First-principles data

Calculations on YRh2GaSi (P4/nmm, No. 129) with r2SCAN yield an E above hull of 0.0 meV atom⁻¹, an E_coh per atom of 5.56 eV/atom, a total density of states (TDOS) at EF of 0.58 per eV per atom, a band-structure Sommerfeld coefficient γ_band of 6.80 mJ/(mol K²) and a D_calc of 7.70 g/cm³.

Calculations on Sr3Cu4Zn7 (C2/m, No. 12) with r2SCAN yield an E above hull of 49 meV atom⁻¹, an E_coh per atom of 2.39 eV/atom, a total density of states (TDOS) at EF of 0.51 per eV per atom, a band-structure Sommerfeld coefficient γ_band of 16.8 mJ/(mol K²) and a D_calc of 5.86 g/cm³.

Calculations on MgCoRuSi (F-43m, No. 216) with r2SCAN yield an E above hull of 92 meV atom⁻¹, an E_coh per atom of 4.65 eV/atom, a total density of states (TDOS) at EF of 0.30 per eV per atom, a band-structure Sommerfeld coefficient γ_band of 2.80 mJ/(mol K²) and a D_calc of 7.15 g/cm³.

Calculations on Sr2Pd5Sn3 (Ibam, No. 72) with r2SCAN yield an E above hull of 28 meV atom⁻¹, an E_coh per atom of 4.08 eV/atom, a total density of states (TDOS) at EF of 0.39 per eV per atom, a band-structure Sommerfeld coefficient γ_band of 9.3 mJ/(mol K²), a D_calc of 7.90 g/cm³ and a formation enthalpy with spin-orbit coupling of -0.690 eV/atom.

With r2SCAN, we obtain for Y2Ir4Ga3Ge (P-4m2) an E above hull of 39 meV atom⁻¹, an E_coh per atom of 5.71 eV/atom, a total density of states (TDOS) at EF of 0.47 per eV per atom, a band-structure Sommerfeld coefficient γ_band of 11.1 mJ/(mol K²), a D_calc of 11.37 g/cm³ and a formation enthalpy with spin-orbit coupling of -0.780 eV/atom.

In experiments on WAl5 (P63), the density is 5.742 g/cm³ (X-ray). Calculations on WAl5 (R-3c) with r2SCAN yield an E above hull of 13 meV atom⁻¹, an E_coh per atom of 4.49 eV/atom, a total density of states (TDOS) at EF of 0.24 per eV per atom, a band-structure Sommerfeld coefficient γ_band of 3.36 mJ/(mol K²), a D_calc of 5.83 g/cm³ and a formation enthalpy with spin-orbit coupling of -0.155 eV/atom.

Calculations on La3Ni7Si4 (C2/m) with r2SCAN yield an E above hull of 95 meV atom⁻¹, an E_coh per atom of 5.09 eV/atom, a total density of states (TDOS) at EF of 0.75 per eV per atom, a band-structure Sommerfeld coefficient γ_band of 24.8 mJ/(mol K²) and a D_calc of 6.81 g/cm³.

With r2SCAN, we obtain for MoCrB2 (Amm2, No. 38) an E above hull of 34 meV atom⁻¹, an E_coh per atom of 5.82 eV/atom, a total density of states (TDOS) at EF of 0.68 per eV per atom, a band-structure Sommerfeld coefficient γ_band of 6.40 mJ/(mol K²) and a D_calc of 7.41 g/cm³.